Simulation summary

WNaN2 (space group R-3m) was studied in rev-vdW-DF2, where its density equals 8.73 g/cm^3, its energy above the convex hull of competing phases equals 63 meV/atom and its density of states at the Fermi level equals 0.50 per eV per atom.

Within HSE06, the Ge_Nb defect in non-crystalline Nb28.57O71.43 (site-averaged) (remark: this method missed its lab check; a learned potential made the glass) is found to have a vertical charge transition level above the VBM, charge 0 to -1 of 2.96 eV, an energy separation from the vertical 0 → -1 level up to the conduction band edge of 1.35 eV, a vertical charge transition level above the VBM, charge -3 to -2 of 1.36 eV and an energy separation from the vertical -3 → -2 level up to the conduction band edge of 2.97 eV.

NpCs2O4 (space group I4/mmm) was studied in r²SCAN, where its net magnetization equals 0.0 μB per atom.

Within HSE06, the (001) surface of CsCu5Se3 (space group Pmma) (ending in Cs over 2 Se, from the bulk band edges) (remark: The ionisation energy lies outside the usual range, so it may be wrong) is found to have a surface electron affinity χ of 0.9 eV.

Within G0W0 with spin-orbit coupling, Sn3PbO8 (space group P2) is found to have a calculated electronic band gap of 2.5 eV.

BaMgBiF (space group P4/nmm) was studied in r2SCAN+rVV10, where its energy above the convex hull equals 0.0 meV/atom, its E_coh equals 3.99 eV per atom, its density equals 6.12 g/cm^3 and its ΔHf (incl. SOC) equals -2.105 eV per atom.

Within r²SCAN, SnTiO4 (space group I-4m2) (temperature: 600 K) is found to have a lattice thermal conductivity κL of 4.4 W/(m·K), a lattice contribution to thermal conductivity in the isotopically pure limit of 4.5 W/(m·K), a phonon thermal conductivity κph in grains of size 100 nm of 3.8 W/(m·K), a phonon thermal diffusivity Dph of 1.5 mm²/s, a CV of 3.01 MJ/(m³ K) and an anharmonic linewidth/frequency (heat-capacity-weighted, %) of 7.1.

SmMnSbO (space group P4/nmm) (at 300 K) was studied in r²SCAN, where its Λ_median of heat-carrying phonons equals 23 nm, its median group velocity of heat-carrying phonons equals 1.9 km s⁻¹ and its κ-weighted median phonon relaxation time equals 13 ps.